PuPm₃Na₄S₈ in R3̄m | r2SCAN shifted to the HSE06 gap | refractive index at 589 nm (across c) 2.35 | refractive index at 589 nm (along c) 2.16
Zn₃TeS₂ in Cc, n-type conduction | HSE06 with spin–orbit coupling | Seebeck coefficient at 900 K (doping 1e+18 per cm³) -413 μV/K | Seebeck coefficient at 900 K (doping 1e+19 per cm³) -223 μV/K | Seebeck coefficient at 900 K (doping 1e+20 per cm³) -80 μV/K
a-Al₀.₄Hf₀.₃Si₀.₃O₁.₈ | r2SCAN+rVV10 (remark: a learned potential made the glass) | electronic dielectric constant 3.08 | static dielectric constant 9.44
Ga₃PtRu₂ in Cmmm | r2SCAN | elastic constant (C44) 85.7 GPa | elastic constant (C55) 103 GPa | elastic constant (C66) 117 GPa
Co₃Tl₂Cl₈ in C2/m | HSE06 | sizes of the largest moments within atomic spheres (Co) 2.69 μB
Mo₄TiHf in F4̄3m | r2SCAN | nearest neighbours (Mo–Mo) 2.64 Å | nearest neighbours (Hf–Mo) 3.10 Å | nearest neighbours (Ti–Mo) 3.10 Å
Zn₃Cd₃SeTe₅ in P3m1, under 2 GPa pressure | r2SCAN0 | volume 29 Å³/atom
a-Ge₃₂S₃₅Si₃₃ | r2SCAN with HSE06's shift (remark: a learned potential made the glass; this method failed a lab check: Tauc gap, between like materials) | theoretical Tauc gap 1.113 eV
Al₂AgLa in Cmcm | r2SCAN | reflectance (450 nm) 50 % | reflectance (550 nm) 51 % | reflectance (633 nm) 52 % | reflectance (650 nm) 52 %
Ga₂PbSb₂O₇ in R32 | r2SCAN | volume 17 Å³/atom
Ga₂Mg₂Sr₂Ba in R3̄m | r2SCAN | formation energy -0.3 eV/atom
Zn₄AgPd₃La₂ in P4̄m2 | r2SCAN | resistivity times mean free path along worst axis 21.5 ×10⁻¹⁶ Ω m²